Calculated properties

When Al2PSb (R3m) (at 2 GPa) is calculated with PBEsol, the minimum optical phonon frequency ω_min at the Γ point (imaginary modes negative) is 37.36 1/cm, the direction-averaged lattice contribution to the thermal conductivity at 300 K is 16.52 W/(m K), the κ_ph(300 K) perpendicular to the c axis is 20.15 W/(m K) and the isotopically pure lattice thermal conductivity κ_pure at 300 K, averaged over x, y and z is 16.64 W/(m K).
We ran PET-OMat-S (machine-learned potential) on LaIn₂HgSi (I4mm, no. 107) and found that its minimum optical phonon frequency ω_min at the Γ point (imaginary modes negative) is 41.87 1/cm.